Simulation summary

DFT (r2SCAN) predicts that Li3Fe4As3P in P4mm has a total spin moment per formula unit of 0.00 μB.

hybrid DFT (HSE06) predicts that Ru2TiGe (ruthenium titanium germanide) in P63/mmc has a total spin moment per formula unit of 0.35 μB.

DFT (r2SCAN) gives TaFe6Ge6 in P6/mmm a total spin moment per formula unit of 0.00 μB.

DFT (r2SCAN) gives MnGa7(BF4)8 in P1 (remark: the magnetic order is undecided) a total spin moment per formula unit of 6.00 μB.

DFT (PBEsol) predicts that the Cr-Fe-Co-Cd compound CrFeCoCd in F-43m (remark: another spin order may be lower) has a total spin moment per formula unit of 7.15 μB.

r2SCAN+rVV10 predicts that Sr2SeS in R-3m has a total spin moment per formula unit of 0.00 μB.

DFT (r2SCAN) predicts that HfW3N in P4/nmm has a total spin moment per formula unit of 0.00 μB.

r2SCAN+rVV10 gives KNa2Mg2H7 (potassium sodium magnesium hydride) in I4/mmm a total spin moment per formula unit of 0.00 μB.

TM predicts that LaBiRuAlO6 in R3 (remark: another spin order may be lower) has a total spin moment per formula unit of 1.0 μB.

r2SCAN+U+rVV10 predicts that Mn5Cl8 (manganese chloride) in R-3m has a total spin moment per formula unit of 0.00 μB.

r2SCAN+rVV10 gives NaScZrTe4 in R3m a total spin moment per formula unit of 0.00 μB.

DFT (r2SCAN) predicts that MgGaAlS4 (magnesium gallium aluminum sulfide) in I-4 has a total spin moment per formula unit of 0.00 μB.